Mg2Pt3O8 (space group R-3m); r²SCAN; unit cell volume (hexagonal axes, Z = 3): 457.9 Å³; volume per atom: 11.74 Å³
orthorhombic SiO2 (silicon dioxide) (space group Pnma); revTPSS; unit cell volume: 144.7 Å³; number of atoms in the cell: 12
rhombohedral AlGaN2 (space group R3m); PBEsol+D3(BJ); unit cell volume (hexagonal axes): 130.0 Å³; number of atoms in the cell: 12; volume per atom: 10.83 Å³
trigonal CrF6MnNa (space group P321); r2SCAN+U; cell volume V: 338.0 Å³; number of formula units Z: 3
MgTaO2N (space group P-1); HSE06; cell volume V (Z = 2): 112.7 Å³; volume per atom: 11.27 Å³
FeNiSbAs (space group P21/m); r²SCAN; unit cell volume (8 atoms): 128.3 Å³; volume per atom: 16.04 Å³
cubic AgTaW2 (space group Fm-3m); PBEsol; cell volume V (16 atoms): 261.8 Å³
NiPtAgCuTi4 (space group Pmm2); SOGGA; unit cell volume (8 atoms): 115.4 Å³; volume per atom: 14.42 Å³
w-boron nitride; PBEsol; unit-cell volume: 23.53 Å³; number of formula units Z: 2; volume per atom: 5.882 Å³
B2 IrSc; HSE06; cell volume V: 32.92 Å³; number of formula units Z: 1
LiNiFeO3 (space group P3m1); r²SCAN; unit cell volume: 55.14 Å³; number of formula units Z: 1
rhombohedral AsCuSSi (space group R3m); r²SCAN; unit cell volume (hexagonal axes): 228.2 Å³; number of atoms in the cell: 12
Al4GeSnO10 (space group Amm2); PBEsol; unit cell volume: 335.7 Å³; number of formula units Z: 2
rock-salt InN (space group Fm-3m); PBEsol; conventional cell volume: 100.4 Å³; number of formula units Z: 4
trigonal SSeZn2 (space group P3m1); SevenNet-l3i5 (machine-learned potential); unit cell volume: 87.92 Å³; number of formula units Z: 1; volume per atom: 21.98 Å³
HgZn3Se2Te2 (space group P3m1); Stillinger-Weber (force field); volume of the unit cell (8 atoms): 212.3 Å³; volume per atom: 26.54 Å³